[SG4] Al4YCd (Immm): density of states within about 0.2 eV of the Fermi energy = 0.331 states/eV per atom
[MS2] CuAuSrSi2 (I-4m2), +0.8% [001] uniaxial strain: density of states within about 0.2 eV of the Fermi energy = 0.303 states/eV per atom
[r2SCAN+rVV10] ZnNiY2Si2 (Pmm2), at p = 5 GPa: density of states within about 0.2 eV of the Fermi energy = 0.546 states/eV per atom
[DFT (r2SCAN)] MnCo2Ga3 (P4/mmm), (110) surface, 7.8 Å film (remark: doubtful): density of states within about 0.2 eV of the Fermi energy = 0.503 states/eV per atom, spin polarisation in the vicinity of the Fermi level = -11.78 %, highest spin moment of any atom = 3.990 μB
[DFT (LDA)] Rh3Zn2Sb (P-3m1), -2.4% uniaxial strain along [11-20]: density of states within about 0.2 eV of the Fermi energy = 0.363 states/eV per atom
[DFT-PBEsol] Y3As2Bi (P-3m1), (10-10) surface, slab thickness = 3.6 Å: density of states within about 0.2 eV of the Fermi energy = 0.192 states/eV per atom
[DFT (LDA)] ZnPdLa2Sb2O2 (P-4m2): density of states within about 0.2 eV of the Fermi energy = 0.286 states/eV per atom
[AM05] Zr2CO (R-3m), +0.5% [0001] uniaxial strain: density of states within about 0.2 eV of the Fermi energy = 0.294 states/eV per atom, mean Fermi velocity ⟨vF⟩ = 6.761 10⁵ m/s, total energy per atom referenced to zero strain = 0.152 meV per atom, axial stress under uniaxial loading (tensile positive) = 1.201 GPa
[DFT (r2SCAN)] C15 Co2Yb, +3% biaxial (001) strain at constant perpendicular cell length: density of states within about 0.2 eV of the Fermi energy = 1.586 states/eV per atom, spin polarisation in the vicinity of the Fermi level = -82.08 %, highest spin moment of any atom = 1.782 μB, total energy per atom referenced to zero strain = 15.80 meV per atom, average in-plane stress (tensile positive) = 5.244 GPa
[hybrid DFT (HSE06)] Ga2PSb (P3m1): density of states within about 0.2 eV of the Fermi energy = 0.013 states/eV per atom
[DFT (r2SCAN)] CuIrTi6 (Pm-3): density of states within about 0.2 eV of the Fermi energy = 1.299 states/eV per atom
[DFT (r2SCAN)] Ga4Co3V (P4/mmm): density of states within about 0.2 eV of the Fermi energy = 0.513 states/eV per atom
[hybrid DFT (HSE06)] TaPt2Ag (I4/mmm): density of states within about 0.2 eV of the Fermi energy = 0.282 states/eV per atom, mean Fermi velocity ⟨vF⟩ = 2.666 10⁵ m/s, G_VRH = 91.46 GPa, Young's modulus E in the Hill approximation = 243.9 GPa, elastic stiffness coefficient c11 = 299.0 GPa, elastic stiffness coefficient c12 = 216.0 GPa
[DFT (r2SCAN)] SnInCu6 (P-6m2), +1.5% biaxial (0001) strain at constant perpendicular cell length: density of states within about 0.2 eV of the Fermi energy = 0.301 states/eV per atom, total energy per atom referenced to zero strain = 4.302 meV per atom, average in-plane stress (tensile positive) = 3.566 GPa
[BEEF-vdW] MgTiPd2 (Fm-3m), on the lattice of MgHfPd2: density of states within about 0.2 eV of the Fermi energy = 1.013 states/eV per atom, mean Fermi velocity ⟨vF⟩ = 3.302 10⁵ m/s
[HISS] Cu4Y3Si2 (C2/m), (001) surface, slab thickness = 7.7 Å: density of states within about 0.2 eV of the Fermi energy = 0.356 states/eV per atom